Within r2SCAN, PbHgS₂ (P3m1) is found to have a unit cell volume (Z = 3) of 364.2 Å³.
KAlH₄ (P3₂21) was studied in r2SCAN, where its unit cell volume equals 359.6 Å³ and its number of formula units Z equals 3.
NaAgAu₂Se₂ (C2/m) was studied in r2SCAN, where its unit cell volume (Z = 2) equals 319.8 Å³.
Within PET-OMat-S (machine-learned potential), AgIr₃Ni₂ (P3m1) is found to have a unit cell volume (6 atoms) of 83.86 Å³.
Within rev-vdW-DF2, 3R-GaSe is found to have a unit cell volume (hexagonal axes) of 300.2 Å³, a number of formula units Z of 6 and a volume per atom of 25.02 Å³.
Within r2SCAN+U, Be3Mn4Ge3O12S (P-43n) is found to have a unit cell volume of 604.9 Å³ and a number of formula units Z of 2.
Within r2SCAN+rVV10, Au₅S₂Br (Imma) is found to have a unit cell volume (Z = 4) of 843.5 Å³.
Within r2SCAN, KB₂F₇ (Pa-3) is found to have a unit cell volume of 524.0 Å³, a number of atoms in the cell of 40 and a volume per atom of 13.10 Å³.
Within SevenNet-l3i5 (machine-learned potential), La₂Se₂HF (P-6m2) is found to have a unit cell volume of 123.9 Å³ and a number of formula units Z of 1.
Within PBEsol, MgBa2Ca2Pd3O8 (P4/mmm) is found to have a unit cell volume of 249.3 Å³ and a number of formula units Z of 1.
Within MACE-MPA-0 (machine-learned potential), MnHg₂Sn₂ (Fmmm) is found to have a unit cell volume of 496.3 Å³ and a number of atoms in the cell of 20.
Within r2SCAN+rVV10, Li₂SiS₃ (Cmc2₁) is found to have a unit cell volume of 462.7 Å³ and a number of formula units Z of 4.
LaPd₂Ga₃ (P6/mmm) was studied in r2SCAN, where its unit cell volume (6 atoms) equals 110.0 Å³ and its volume per atom equals 18.33 Å³.
Sc₃Mn₂IrSn₃ (Amm2) was studied in PET-OMat-S (machine-learned potential), where its unit cell volume equals 359.5 Å³ and its number of atoms in the cell equals 18.
CdHgSTe (P3m1) was studied in Stillinger-Weber (force field), where its unit cell volume equals 116.5 Å³ and its number of formula units Z equals 1.
Within r2SCAN, Ti4MoIr3 (I4/mmm) is found to have a unit cell volume (16 atoms) of 238.9 Å³.
Within r2SCAN+rVV10, CsNaSn2Sb2 (Pm) is found to have a unit cell volume of 243.9 Å³, a number of formula units Z of 1 and a volume per atom of 40.65 Å³.
Within r2SCAN, Y3ZnN (Pm-3m) is found to have a unit cell volume (Z = 1) of 108.1 Å³.
Within PET-MAD-S 1.6+D3(BJ) (machine-learned potential), Ra3CaO4 (Cmmm) is found to have a unit cell volume of 332.2 Å³ and a number of atoms in the cell of 16.
ZrRu₄Zn₂Ge (P4/mmm) was studied in AM05, where its unit cell volume (Z = 1) equals 112.5 Å³.
InAlBAs₃ (Pmn2₁) was studied in optPBE-vdW, where its unit cell volume equals 263.6 Å³, its number of atoms in the cell equals 12 and its volume per atom equals 21.97 Å³.
Hf₃P₂S₃ (P-62m) was studied in PBEsol, where its unit cell volume equals 149.4 Å³ and its number of atoms in the cell equals 8.
Hf2ZrGeO8 (Cm) was studied in PET-OMAD-S (machine-learned potential), where its unit cell volume equals 259.5 Å³ and its number of formula units Z equals 2.
Within r2SCAN+rVV10, KHgAs (P63/mmc) is found to have a unit cell volume (6 atoms) of 173.8 Å³.
Ga₂NP (P3m1) was studied in r2SCAN, where its unit cell volume equals 62.40 Å³ and its number of formula units Z equals 1.
Within Stillinger-Weber (force field), Cd₈S₃Se₅ (R3m) is found to have a unit cell volume (hexagonal axes) of 1276 Å³, a number of formula units Z of 3 and a volume per atom of 26.59 Å³.
Within HISS+SOC, Be₂Pb₂P₃Sb (C2) is found to have a unit cell volume of 354.0 Å³ and a number of atoms in the cell of 16.
Within r2SCAN+rVV10, LuYO3 (P63/mmc) is found to have a unit cell volume of 145.1 Å³ and a number of atoms in the cell of 10.
Ba2SrNiO4 (C2/c) was studied in SOGGA, where its unit cell volume (Z = 4) equals 537.5 Å³.
Re₂Fe₃C (P4₁2₁2) was studied in PBE, where its unit cell volume (Z = 4) equals 276.0 Å³ and its volume per atom equals 11.50 Å³.
Within r2SCAN+D3(BJ), Mg5ZnSe6 (Cm) is found to have a unit cell volume (24 atoms) of 606.4 Å³ and a volume per atom of 25.27 Å³.
Within r2SCAN, ZrPd₄Pt (Cmmm) is found to have a unit cell volume of 189.2 Å³, a number of formula units Z of 2 and a volume per atom of 15.77 Å³.